compound; symmetry; case; experiment; method; remark; result
Ni14SiTi; P4/mmm, tetragonal; -; -; r²SCAN; -; density ρ 8.68 g/cc
Te0.516Se0.254Si0.18Sb0.05 glass; -; -; -; a learned potential; -; "density ρ 4.553 g/cc; atom density 28.256 atoms/nm³; ⟨CN⟩ 2.512"
AgCu3S8; R-3, rhombohedral; -; -; r²SCAN+rVV10; -; "density ρ 4.59 g/cc; formation energy ΔEcp relative to the most competing phases 14 meV/atom; cohesive energy 3.52 eV atom⁻¹; DOS at the Fermi level 0.49 per eV per atom"
Ag2NiF6; P21/c; -; -; r²SCAN; -; "density ρ 5.36 g/cc; formation energy ΔEcp relative to the most competing phases 24 meV/atom; cohesive energy 3.35 eV atom⁻¹"
TcPdAs6; Pn-3; -; -; revTPSS; -; "density ρ 6.90 g/cc; DOS at the Fermi level 0.69 per eV per atom"
amorphous In19Sb19Ge13Se49; -; -; -; r²SCAN+rVV10; a learned potential made the glass; density ρ 5.38 g/cc
TiTaN3; C2/m; -; -; r²SCAN; -; "density ρ 7.33 g/cc; formation energy ΔEcp relative to the most competing phases 90 meV/atom; cohesive energy 6.79 eV atom⁻¹"
CsAl5S8; I-4m2; -; -; r²SCAN; -; "density ρ 2.72 g/cc; formation energy ΔEcp relative to the most competing phases 14 meV/atom; cohesive energy 4.36 eV atom⁻¹"
Ag10FO16P4Ru; C2, monoclinic; -; -; r²SCAN; -; "density ρ 5.98 g/cc; formation energy ΔEcp relative to the most competing phases 73 meV/atom; cohesive energy 4.24 eV atom⁻¹"
CoGeW; Pnma, orthorhombic; -; -; r²SCAN; -; "density ρ 13.21 g/cc; nearest-neighbor distance averaged over all atoms 2.396 angstrom; a-axis lattice constant 6.185 angstrom; unit-cell parameter b 3.626 angstrom; lattice parameter c 7.071 angstrom; ⟨dNN⟩ (W site, 11-fold coordination) 2.740 angstrom"
Ac2C2N; I4_1/amd, tetragonal; -; -; r²SCAN+rVV10; -; "density ρ 8.38 g/cc; formation energy ΔEcp relative to the most competing phases 58 meV/atom; cohesive energy 6.22 eV atom⁻¹; DOS at the Fermi level 0.24 per eV per atom"
Se0.5As0.32Ge0.18 glass; -; -; -; a learned potential; -; "density ρ 4.233 g/cc; atom density 33.307 atoms/nm³; ⟨CN⟩ 2.696"
HfRuSc; Pmma, orthorhombic; SL with (m, n) = (2, 2); -; r²SCAN; -; "density ρ 9.506 g/cc; nearest-neighbor distance averaged over all atoms 2.794 angstrom; a-axis lattice constant 4.586 angstrom; unit-cell parameter b 10.75 angstrom; lattice parameter c 9.203 angstrom; mean bond length at the Hf site for 8-fold coordination 2.950 angstrom"
B4GeO14SiSr4; P-4, tetragonal; -; -; r²SCAN; -; "density ρ 4.38 g/cc; formation energy ΔEcp relative to the most competing phases 39 meV/atom; cohesive energy 6.22 eV atom⁻¹"
silicon calcium oxynitride glass (Si0.91Ca0.09O0.728N0.788); -; -; -; r²SCAN+rVV10; a learned potential made the glass; "density ρ 2.793 g/cc; E 151.136 GPa; average cation coordination number 4.172; average bond length 1.798 angstrom; E_form -1.921 eV atom⁻¹"
Bi2CoZr6; P-62m, hexagonal; -; -; r²SCAN; -; "density ρ 8.57 g/cc; formation energy ΔEcp relative to the most competing phases -42 meV/atom; cohesive energy 5.22 eV atom⁻¹; DOS at the Fermi level 0.66 per eV per atom"
Ba8Sb3P; Amm2; -; -; r²SCAN; -; "density ρ 4.965 g/cc; nearest-neighbor distance averaged over all atoms 3.458 angstrom; a-axis lattice constant 7.319 angstrom; unit-cell parameter b 7.311 angstrom; lattice parameter c 18.69 angstrom; mean bond length at the Sb site for 9-fold coordination 3.676 angstrom"
ordered Ga0.75Al0.25N; R3m, rhombohedral; -; -; r²SCAN; -; "density ρ 5.446 g/cc; nearest-neighbor distance averaged over all atoms 1.923 angstrom; a-axis lattice constant 3.158 angstrom; lattice parameter c 30.95 angstrom; ⟨dNN⟩ (Ga site, 4-fold coordination) 1.943 angstrom"
AsGe3La2Pd4; P4mm, tetragonal; -; -; r²SCAN; -; "density ρ 8.49 g/cc; formation energy ΔEcp relative to the most competing phases 41 meV/atom; cohesive energy 4.80 eV atom⁻¹; DOS at the Fermi level 0.44 per eV per atom"
CsH9Mg3Rb2; R3m, rhombohedral; -; -; r²SCAN; -; "density ρ 2.729 g/cc; nearest-neighbor distance averaged over all atoms 2.201 angstrom; a-axis lattice constant 6.067 angstrom; lattice parameter c 22.09 angstrom; mean bond length at the Cs site for 12-fold coordination 3.103 angstrom; mean bond length at the Rb site for 12-fold coordination 3.085 angstrom"
Ag; Im-3m; +1.2% uniaxial strain along [001]; unstrained Ag (Fm-3m): density 10490 kg/m³ (>99% pure); r²SCAN; -; "density ρ 10.31 g/cc; nearest-neighbor distance averaged over all atoms 2.826 angstrom; shortest Ag–X distance (X in the first shell) 2.826 angstrom; maximum distance from Ag to its first-shell neighbors 2.826 angstrom; strain averaged over the two transverse directions -0.799 %"
HgLi2SiTe4; I-42m, tetragonal; -; -; r²SCAN; -; "density ρ 5.11 g/cc; formation energy ΔEcp relative to the most competing phases 5 meV/atom; cohesive energy 2.71 eV atom⁻¹"
Ir2PdZn3; Cmmm; -; -; r²SCAN; -; "density ρ 13.97 g/cc; nearest-neighbor distance averaged over all atoms 2.597 angstrom; a-axis lattice constant 4.230 angstrom; unit-cell parameter b 12.69 angstrom; lattice parameter c 3.043 angstrom; ⟨dNN⟩ (Pd site, 14-fold coordination) 2.779 angstrom"
BCo2Mn; Immm, orthorhombic; -; -; r²SCAN; -; "density ρ 7.76 g/cc; formation energy ΔEcp relative to the most competing phases 282 meV/atom; cohesive energy 4.72 eV atom⁻¹; DOS at the Fermi level 0.53 per eV per atom"
SrO (strontium monoxide); P-3m1, trigonal; -; SrO (rock-salt, Fm-3m): density 5.1 g/cm³; revTPSS; -; density ρ 5.00 g/cc
non-crystalline Fe0.77P0.23; -; -; -; r²SCAN; a learned potential made the glass; "density ρ 7.061 g/cc; CN_avg 12.215; average bond length 2.559 angstrom; E_form -0.135 eV atom⁻¹"
Hf2In2N; P63/mmc; -; -; r²SCAN+rVV10; -; "density ρ 10.81 g/cc; cohesive energy 5.63 eV atom⁻¹; DOS at the Fermi level 0.372 per eV per atom"
amorphous Al76Ba12Sr12 oxynitride with 31% N; -; -; -; r²SCAN+rVV10; a learned potential made the glass; "density ρ 3.689 g/cc; E 118.628 GPa; average cation coordination number 4.736; average bond length 2.135 angstrom; E_form -2.595 eV atom⁻¹"
Lu2O13Zr5; I-4m2, tetragonal; -; -; r²SCAN+rVV10; -; "density ρ 7.08 g/cc; formation energy ΔEcp relative to the most competing phases 79 meV/atom; cohesive energy 7.57 eV atom⁻¹"
LiMnNiO4; Imma, orthorhombic; -; -; r²SCAN+U; -; "density ρ 4.57 g/cc; formation energy ΔEcp relative to the most competing phases 10 meV/atom"
AgCuLa2; R3m, rhombohedral; -; -; r²SCAN; -; "density ρ 6.331 g/cc; nearest-neighbor distance averaged over all atoms 3.035 angstrom; a-axis lattice constant 4.247 angstrom; lattice parameter c 22.63 angstrom; ⟨dNN⟩ (Cu site, 6-fold coordination) 2.992 angstrom"
K2NiF6; Fm-3m; -; a = 8.11 Å (cubic); r²SCAN; -; "density ρ 3.233 g/cc; nearest-neighbor distance averaged over all atoms 2.020 angstrom; a-axis lattice constant 8.018 angstrom; ⟨dNN⟩ (K site, 12-fold coordination) 2.843 angstrom"